Simulation summary

LiPrSn (P6_3mc, hexagonal) by DFT (r2SCAN) -> mean on site force constant (Li) 45 N/m, mean on site force constant (Pr) 79 N/m, mean on site force constant (Sn) 79 N/m
lithium ditellurite (P2_1/c, monoclinic) by r²SCAN+rVV10 -> mean on site force constant (Li) 66 N/m, mean on site force constant (Te) 451 N/m, mean on site force constant (O) 203 N/m
CoFeF4 (P2_1/c, monoclinic) by r²SCAN+U -> mean on site force constant (Co) 208 N/m, mean on site force constant (Fe) 192 N/m, mean on site force constant (F) 111 N/m
Ba6As3O (Cmc2_1, orthorhombic) by r²SCAN+rVV10 -> mean on site force constant (Ba) 60 N/m, mean on site force constant (As) 56 N/m, mean on site force constant (O) 70 N/m
CsAlBP2O8(OH) (P2_1/c, monoclinic) by DFT (r2SCAN) -> mean on site force constant (Cs) 41 N/m, mean on site force constant (Al) 310 N/m, mean on site force constant (H) 294 N/m, mean on site force constant (B) 511 N/m, mean on site force constant (P) 1069 N/m, mean on site force constant (O) 415 N/m
CsRb2SiF7 (P4/mbm, tetragonal) by DFT (r2SCAN) -> mean on site force constant (Cs) 38 N/m, mean on site force constant (Rb) 38 N/m, mean on site force constant (Si) 630 N/m, mean on site force constant (F) 151 N/m
MgNiPt2O6 (Cmmm, orthorhombic) by r²SCAN+U -> mean on site force constant (Mg) 115 N/m, mean on site force constant (Ni) 376 N/m, mean on site force constant (Pt) 686 N/m, mean on site force constant (O) 291 N/m
ScIn3S6 (P2_1/m, monoclinic) by DFT (r2SCAN) -> mean on site force constant (Sc) 87 N/m, mean on site force constant (In) 122 N/m, mean on site force constant (S) 114 N/m
DyCr4Al8 (I4/mmm, tetragonal) by DFT (r2SCAN) -> mean on site force constant (Dy) 103 N/m, mean on site force constant (Cr) 160 N/m, mean on site force constant (Al) 117 N/m
calcite calcium carbonate (R-3c, rhombohedral) by DFT (r2SCAN) -> mean on site force constant (Ca) 132 N/m, mean on site force constant (C) 899 N/m, mean on site force constant (O) 388 N/m
Pt3Ge2 (Pnma) by DFT (r2SCAN) -> mean on site force constant (Pt) 139 N/m, mean on site force constant (Ge) 132 N/m
ordered Cs0.5Li0.5Br (P4/nmm, tetragonal) by r²SCAN+rVV10 -> mean on site force constant (Cs) 27 N/m, mean on site force constant (Li) 30 N/m, mean on site force constant (Br) 37 N/m